Simulation summary

When Si_Al in amorphous O-Al-Mg (28.6 at.% Al and 14.3 at.% Mg, balance O) (mean across sites) is calculated with DFT-HSE06 (remark: this method missed its lab check; a learned potential made the glass), the vertical level position in the gap measured from EV, charge change -1 to 0 is 1.63 eV and the EC − Et, vertical transition -1 → 0 is 3.54 eV.
We ran DFT-HSE06 on Re_Si in amorphous O-La-Si (18.2 at.% La and 18.2 at.% Si, balance O) (mean across sites) (remark: this method missed its lab check; a learned potential made the glass) and found that its vertical level position in the gap measured from EV, charge change +3 to +2 is 2.81 eV, its EC − Et, vertical transition +3 → +2 is 3.02 eV, its vertical level position in the gap measured from EV, charge change +2 to +3 is 0.27 eV, its EC − Et, vertical transition +2 → +3 is 5.56 eV, its vertical level position in the gap measured from EV, charge change +2 to +1 is 3.89 eV and its EC − Et, vertical transition +2 → +1 is 1.94 eV.
We ran DFT-HSE06 on Se_N in amorphous Si-N-O (40 at.% N and 20 at.% O, balance Si) (mean across sites) (remark: this method missed its lab check in oxides; a learned potential made the glass; only 2 of 6 sites gave a value) and found that its vertical level position in the gap measured from EV, charge change +1 to 0 is 3.83 eV and its EC − Et, vertical transition +1 → 0 is 0.65 eV.
When interstitial Ni in amorphous ZrO2 (mean over sites) is calculated with DFT-HSE06 (remark: this method missed its lab check; a learned potential made the glass; only 3 of 6 sites gave a value; often inside a band), the vertical level position in the gap measured from EV, charge change +2 to +3 is -0.35 eV and the EC − Et, vertical transition +2 → +3 is 5.56 eV.
When B on Ga's site in amorphous InGaZnO4 (mean over sites) is calculated with DFT-HSE06 (remark: this method missed its lab check; a learned potential made the glass; only 3 of 6 sites gave a value), the vertical level position in the gap measured from EV, charge change +1 to 0 is 2.07 eV and the EC − Et, vertical transition +1 → 0 is 0.62 eV.
When Ge_Al in amorphous O-Al-Si (25 at.% Al and 12.5 at.% Si, balance O) (mean across sites) is calculated with DFT-HSE06 (remark: this method missed its lab check; a learned potential made the glass; HSE06 spreads holes too much in silica; only 3 of 6 sites gave a value), the vertical level position in the gap measured from EV, charge change +1 to 0 is 5.59 eV and the EC − Et, vertical transition +1 → 0 is 0.08 eV.
When Mn_La in amorphous O-La (40 at.% La, balance O) (mean across sites) is calculated with DFT-HSE06 (remark: this method missed its lab check; a learned potential made the glass), the vertical level position in the gap measured from EV, charge change -1 to 0 is 0.81 eV and the EC − Et, vertical transition -1 → 0 is 3.95 eV.